Task: estimate the r2SCAN+rVV10 result for C4H7ClN2Na2O4S [Imma].
Answer: average vibrational frequency of the sodium atoms 186 cm⁻¹, average vibrational frequency of the carbon atoms 909 cm⁻¹, average vibrational frequency of the oxygen atoms 427 cm⁻¹, average vibrational frequency of the nitrogen atoms 762 cm⁻¹, average vibrational frequency of the hydrogen atoms 1681 cm⁻¹ and average vibrational frequency of the sulfur atoms 237 cm⁻¹

Task: estimate the r2SCAN+rVV10 result for tetragonal Ca4BiSbO [I4mm].
Answer: average vibrational frequency of the calcium atoms 175 cm⁻¹, average vibrational frequency of the bismuth atoms 76 cm⁻¹, average vibrational frequency of the antimony atoms 103 cm⁻¹ and average vibrational frequency of the oxygen atoms 307 cm⁻¹

Task: estimate the r2SCAN result for monoclinic TlSmW2O8 [C2/c].
Answer: average vibrational frequency of the thallium atoms 50 cm⁻¹, average vibrational frequency of the samarium atoms 137 cm⁻¹, average vibrational frequency of the tungsten atoms 201 cm⁻¹ and average vibrational frequency of the oxygen atoms 456 cm⁻¹

Q: What does r2SCAN give for cubic NbFeRuGa [F-43m]?
A: The centroid of the phonon DOS is 200 cm⁻¹, the Θ_D from the first moment of the phonon DOS is 384 K, the largest gap in the vibrational density of states (VDOS) is 0 cm⁻¹, the ZPVE is 37.2 meV atom⁻¹ and the heat capacity per unit mass at constant volume and 298 K is 0.288 kJ/(kg K).

Task: estimate the r2SCAN result for koechlinite (Bi2MoO6).
Answer: average vibrational frequency of the bismuth atoms 100 cm⁻¹, average vibrational frequency of the molybdenum atoms 284 cm⁻¹ and average vibrational frequency of the oxygen atoms 405 cm⁻¹

Task: estimate the r2SCAN+rVV10 result for rhombohedral CdInSbSe [R3m].
Answer: centroid of the phonon DOS 118 cm⁻¹, Θ_D from the first moment of the phonon DOS 227 K, largest gap in the vibrational density of states (VDOS) 0 cm⁻¹, ZPVE 22.0 meV atom⁻¹ and heat capacity per unit mass at constant volume and 298 K 0.225 kJ/(kg K)

Task: estimate the r2SCAN result for rhombohedral LiGdSe2 [R-3m].
Answer: average vibrational frequency of the lithium atoms 174 cm⁻¹, average vibrational frequency of the gadolinium atoms 104 cm⁻¹ and average vibrational frequency of the selenium atoms 131 cm⁻¹

Task: estimate the r2SCAN result for alpha-NaVO3 [C2/c].
Answer: average vibrational frequency of the sodium atoms 184 cm⁻¹, average vibrational frequency of the vanadium atoms 406 cm⁻¹ and average vibrational frequency of the oxygen atoms 427 cm⁻¹

Task: estimate the r2SCAN result for monoclinic LaTaN3 [Cm].
Answer: average vibrational frequency of the lanthanum atoms 136 cm⁻¹, average vibrational frequency of the tantalum atoms 166 cm⁻¹ and average vibrational frequency of the nitrogen atoms 504 cm⁻¹

Task: estimate the r2SCAN result for SrLaCuS3 [Pnma].
Answer: average vibrational frequency of the strontium atoms 113 cm⁻¹, average vibrational frequency of the lanthanum atoms 109 cm⁻¹, average vibrational frequency of the copper atoms 117 cm⁻¹ and average vibrational frequency of the sulfur atoms 225 cm⁻¹

Q: What does r2SCAN give for monoclinic KLiYF5 [P2_1/c]?
A: The average vibrational frequency of the potassium atoms is 142 cm⁻¹, the average vibrational frequency of the lithium atoms is 410 cm⁻¹, the average vibrational frequency of the yttrium atoms is 203 cm⁻¹ and the average vibrational frequency of the fluorine atoms is 269 cm⁻¹.

Task: estimate the r2SCAN+U result for Y2VO5 [C2/c].
Answer: average vibrational frequency of the yttrium atoms 183 cm⁻¹, average vibrational frequency of the vanadium atoms 343 cm⁻¹ and average vibrational frequency of the oxygen atoms 409 cm⁻¹

Task: estimate the r2SCAN result for perovskite NaSbO3 [Pnma].
Answer: average vibrational frequency of the sodium atoms 214 cm⁻¹, average vibrational frequency of the antimony atoms 247 cm⁻¹ and average vibrational frequency of the oxygen atoms 440 cm⁻¹

Task: estimate the r2SCAN result for triclinic In4Sn3O12 [P1].
Answer: average vibrational frequency of the indium atoms 169 cm⁻¹, average vibrational frequency of the tin atoms 201 cm⁻¹ and average vibrational frequency of the oxygen atoms 442 cm⁻¹

Q: What does r2SCAN+rVV10 give for monoclinic Ba5AuI5 [C2/m]?
A: The centroid of the phonon DOS is 67 cm⁻¹, the Θ_D from the first moment of the phonon DOS is 128 K, the largest gap in the vibrational density of states (VDOS) is 0 cm⁻¹, the ZPVE is 12.5 meV atom⁻¹ and the heat capacity per unit mass at constant volume and 298 K is 0.179 kJ/(kg K).

Q: What does r2SCAN give for shandite-type Ni3Sn2S2 [R-3m]?
A: The average vibrational frequency of the nickel atoms is 157 cm⁻¹, the average vibrational frequency of the tin atoms is 98 cm⁻¹ and the average vibrational frequency of the sulfur atoms is 288 cm⁻¹.

Q: What does r2SCAN give for monoclinic BaMg2Al2N4 [Cm]?
A: The average vibrational frequency of the barium atoms is 111 cm⁻¹, the average vibrational frequency of the magnesium atoms is 342 cm⁻¹, the average vibrational frequency of the aluminum atoms is 400 cm⁻¹ and the average vibrational frequency of the nitrogen atoms is 505 cm⁻¹.

Task: estimate the r2SCAN result for monoclinic LiMoO2(PO4) [P2_1/c].
Answer: average vibrational frequency of the lithium atoms 312 cm⁻¹, average vibrational frequency of the molybdenum atoms 274 cm⁻¹, average vibrational frequency of the phosphorus atoms 642 cm⁻¹ and average vibrational frequency of the oxygen atoms 501 cm⁻¹

Q: What does r2SCAN+rVV10 give for BiAlSe [P21/m]?
A: The average vibrational frequency of the bismuth atoms is 77 cm⁻¹, the average vibrational frequency of the aluminum atoms is 276 cm⁻¹ and the average vibrational frequency of the selenium atoms is 139 cm⁻¹.

Task: estimate the r2SCAN result for orthorhombic Hf3O3N2 [Cmcm].
Answer: average vibrational frequency of the hafnium atoms 165 cm⁻¹, average vibrational frequency of the oxygen atoms 432 cm⁻¹ and average vibrational frequency of the nitrogen atoms 573 cm⁻¹

Task: estimate the r2SCAN result for rhombohedral InGaF6 [R-3].
Answer: average vibrational frequency of the indium atoms 184 cm⁻¹, average vibrational frequency of the gallium atoms 261 cm⁻¹ and average vibrational frequency of the fluorine atoms 313 cm⁻¹

Task: estimate the r2SCAN result for tetragonal Pb2(CO3)Cl2 [P4/mbm].
Answer: average vibrational frequency of the lead atoms 64 cm⁻¹, average vibrational frequency of the carbon atoms 984 cm⁻¹, average vibrational frequency of the oxygen atoms 484 cm⁻¹ and average vibrational frequency of the chlorine atoms 118 cm⁻¹

Q: What does r2SCAN+rVV10 give for rhombohedral Rb4CaBr6 [R-3c]?
A: The average vibrational frequency of the rubidium atoms is 70 cm⁻¹, the average vibrational frequency of the calcium atoms is 185 cm⁻¹ and the average vibrational frequency of the bromine atoms is 84 cm⁻¹.

Q: What does r2SCAN+rVV10 give for triclinic AgC3N2H6S [P-1]?
A: The average vibrational frequency of the silver atoms is 66 cm⁻¹, the average vibrational frequency of the carbon atoms is 793 cm⁻¹, the average vibrational frequency of the nitrogen atoms is 574 cm⁻¹, the average vibrational frequency of the hydrogen atoms is 1717 cm⁻¹ and the average vibrational frequency of the sulfur atoms is 237 cm⁻¹.

Task: estimate the r2SCAN+U result for SrCrP2O7 [P21/c].
Answer: average vibrational frequency of the strontium atoms 126 cm⁻¹, average vibrational frequency of the chromium atoms 233 cm⁻¹, average vibrational frequency of the phosphorus atoms 642 cm⁻¹ and average vibrational frequency of the oxygen atoms 516 cm⁻¹

Task: estimate the r2SCAN result for orthorhombic CoC2N4H2 [Pnnm].
Answer: average vibrational frequency of the cobalt atoms 185 cm⁻¹, average vibrational frequency of the carbon atoms 843 cm⁻¹, average vibrational frequency of the nitrogen atoms 586 cm⁻¹ and average vibrational frequency of the hydrogen atoms 1655 cm⁻¹

Q: What does r2SCAN give for Cu3Au-type HfIr3?
A: The average vibrational frequency of the hafnium atoms is 141 cm⁻¹ and the average vibrational frequency of the iridium atoms is 138 cm⁻¹.

Task: estimate the r2SCAN+rVV10 result for monoclinic (NH4)2S2O8 [P2_1/c].
Answer: average vibrational frequency of the nitrogen atoms 634 cm⁻¹, average vibrational frequency of the hydrogen atoms 1740 cm⁻¹, average vibrational frequency of the sulfur atoms 662 cm⁻¹ and average vibrational frequency of the oxygen atoms 494 cm⁻¹

Q: What does r2SCAN give for tetragonal LiFeAs [P4/nmm]?
A: The average vibrational frequency of the lithium atoms is 268 cm⁻¹, the average vibrational frequency of the iron atoms is 196 cm⁻¹ and the average vibrational frequency of the arsenic atoms is 161 cm⁻¹.

Q: What does r2SCAN+rVV10 give for trigonal Ca3Sb2 [P-3m1]?
A: The average vibrational frequency of the calcium atoms is 155 cm⁻¹ and the average vibrational frequency of the antimony atoms is 96 cm⁻¹.

Task: estimate the r2SCAN+rVV10 result for monoclinic Sn2Te5 [C2/m].
Answer: average vibrational frequency of the tin atoms 96 cm⁻¹ and average vibrational frequency of the tellurium atoms 87 cm⁻¹

Q: What does r2SCAN give for orthorhombic SmCoGe2 [Cmcm]?
A: The average vibrational frequency of the samarium atoms is 103 cm⁻¹, the average vibrational frequency of the cobalt atoms is 206 cm⁻¹ and the average vibrational frequency of the germanium atoms is 165 cm⁻¹.